compound & space group & method & maximum absolute local magnetic moment on Ni (atomic-sphere integration) [μ_B] \\
\hline
LuNi₂O₄ & Fd-3m & HSE06 & 1.49 \\